DFT results

Ba2Mg3Ag2 in C2/m | r²SCAN | imaginary part of the dielectric constant due to interband transitions at 3 eV 4.2 | imaginary part of the dielectric constant due to interband transitions at 5 eV 2.4
Y3Ag5Al6 in Immm | r²SCAN | imaginary part of the dielectric constant due to interband transitions at 3 eV 12 | imaginary part of the dielectric constant due to interband transitions at 5 eV 7.8
Sc₃TiIr₄ intermetallic in P4/mmm | r²SCAN | imaginary part of the dielectric constant due to interband transitions at 3 eV 15 | imaginary part of the dielectric constant due to interband transitions at 5 eV 16
YMgBi₂ intermetallic in P4/nmm | r²SCAN+rVV10 | imaginary part of the dielectric constant due to interband transitions at 3 eV 20 | imaginary part of the dielectric constant due to interband transitions at 5 eV 7.4
CaCuGa₅ intermetallic in P4/mmm | r²SCAN | imaginary part of the dielectric constant due to interband transitions at 0.5 eV 76 | imaginary part of the dielectric constant due to interband transitions at 0.75 eV 51 | imaginary part of the dielectric constant due to interband transitions at 1 eV 43 | imaginary part of the dielectric constant due to interband transitions at 1.25 eV 41 | imaginary part of the dielectric constant due to interband transitions at 1.5 eV 36 | imaginary part of the dielectric constant due to interband transitions at 2 eV 30
CaPtInGa intermetallic in C2/m | r²SCAN | imaginary part of the dielectric constant due to interband transitions at 3 eV 12 | imaginary part of the dielectric constant due to interband transitions at 5 eV 5.1
SrSn2P2 in P-3m1 | r²SCAN+rVV10 | imaginary part of the dielectric constant due to interband transitions at 3 eV 18 | imaginary part of the dielectric constant due to interband transitions at 5 eV 9.7
Sr₂IrCu₃Sn₄ intermetallic in P4̄m2 | r²SCAN | imaginary part of the dielectric constant due to interband transitions at 3 eV 8.4 | imaginary part of the dielectric constant due to interband transitions at 5 eV 7.1
FrPd2Sb in Pmmn | r²SCAN+rVV10 | imaginary part of the dielectric constant due to interband transitions at 0.5 eV 8.5 | imaginary part of the dielectric constant due to interband transitions at 0.75 eV 11 | imaginary part of the dielectric constant due to interband transitions at 1 eV 14 | imaginary part of the dielectric constant due to interband transitions at 1.25 eV 9.2 | imaginary part of the dielectric constant due to interband transitions at 1.5 eV 5.2 | imaginary part of the dielectric constant due to interband transitions at 2 eV 4.9
Ti₅Ir₄Ga intermetallic in P4/mmm | r²SCAN | imaginary part of the dielectric constant due to interband transitions at 0.5 eV 94 | imaginary part of the dielectric constant due to interband transitions at 0.75 eV 51 | imaginary part of the dielectric constant due to interband transitions at 1 eV 34 | imaginary part of the dielectric constant due to interband transitions at 1.25 eV 27 | imaginary part of the dielectric constant due to interband transitions at 1.5 eV 19 | imaginary part of the dielectric constant due to interband transitions at 2 eV 14
BaZnBi₂ intermetallic in I4/mmm | r²SCAN+rVV10 | imaginary part of the dielectric constant due to interband transitions at 0.5 eV 20 | imaginary part of the dielectric constant due to interband transitions at 0.75 eV 10 | imaginary part of the dielectric constant due to interband transitions at 1 eV 3.8 | imaginary part of the dielectric constant due to interband transitions at 1.25 eV 3.1 | imaginary part of the dielectric constant due to interband transitions at 1.5 eV 4.1 | imaginary part of the dielectric constant due to interband transitions at 2 eV 9.1
GaGeSb in R-3m | r²SCAN+rVV10 | imaginary part of the dielectric constant due to interband transitions at 0.5 eV 1.1 | imaginary part of the dielectric constant due to interband transitions at 0.75 eV 3.3 | imaginary part of the dielectric constant due to interband transitions at 1 eV 2.3 | imaginary part of the dielectric constant due to interband transitions at 1.25 eV 2.3 | imaginary part of the dielectric constant due to interband transitions at 1.5 eV 3.9 | imaginary part of the dielectric constant due to interband transitions at 2 eV 9.7
LaScNi2Ga2 in P-3m1 | r²SCAN | imaginary part of the dielectric constant due to interband transitions at 3 eV 11 | imaginary part of the dielectric constant due to interband transitions at 5 eV 7.3
CN₇Ta₈ in Fm3̄m | r²SCAN | imaginary part of the dielectric constant due to interband transitions at 3 eV 3.7 | imaginary part of the dielectric constant due to interband transitions at 5 eV 3.9
silver telluride (Ag₃Te) in Pm3̄m | r²SCAN | imaginary part of the dielectric constant due to interband transitions at 0.5 eV 0.02 | imaginary part of the dielectric constant due to interband transitions at 0.75 eV 0.23 | imaginary part of the dielectric constant due to interband transitions at 1 eV 3.0 | imaginary part of the dielectric constant due to interband transitions at 1.25 eV 4.9 | imaginary part of the dielectric constant due to interband transitions at 1.5 eV 6.3 | imaginary part of the dielectric constant due to interband transitions at 2 eV 19
SrZn₂ intermetallic in P6₃/mmc | r²SCAN | imaginary part of the dielectric constant due to interband transitions at 0.5 eV 64 | imaginary part of the dielectric constant due to interband transitions at 0.75 eV 48 | imaginary part of the dielectric constant due to interband transitions at 1 eV 37 | imaginary part of the dielectric constant due to interband transitions at 1.25 eV 35 | imaginary part of the dielectric constant due to interband transitions at 1.5 eV 22 | imaginary part of the dielectric constant due to interband transitions at 2 eV 22
Nb₂RhZn intermetallic in P4/mmm | r²SCAN | imaginary part of the dielectric constant due to interband transitions at 0.5 eV 96 | imaginary part of the dielectric constant due to interband transitions at 0.75 eV 70 | imaginary part of the dielectric constant due to interband transitions at 1 eV 46 | imaginary part of the dielectric constant due to interband transitions at 1.25 eV 42 | imaginary part of the dielectric constant due to interband transitions at 1.5 eV 35 | imaginary part of the dielectric constant due to interband transitions at 2 eV 20
Mg5CuAg6 in Immm | r²SCAN | imaginary part of the dielectric constant due to interband transitions at 0.5 eV 91 | imaginary part of the dielectric constant due to interband transitions at 0.75 eV 32 | imaginary part of the dielectric constant due to interband transitions at 1 eV 11 | imaginary part of the dielectric constant due to interband transitions at 1.25 eV 5.7 | imaginary part of the dielectric constant due to interband transitions at 1.5 eV 5.1 | imaginary part of the dielectric constant due to interband transitions at 2 eV 8.2
barium gallium silicide (Ba₂Ga₇Si) in P4̄m2 | r²SCAN | imaginary part of the dielectric constant due to interband transitions at 0.5 eV 47 | imaginary part of the dielectric constant due to interband transitions at 0.75 eV 27 | imaginary part of the dielectric constant due to interband transitions at 1 eV 25 | imaginary part of the dielectric constant due to interband transitions at 1.25 eV 27 | imaginary part of the dielectric constant due to interband transitions at 1.5 eV 30 | imaginary part of the dielectric constant due to interband transitions at 2 eV 26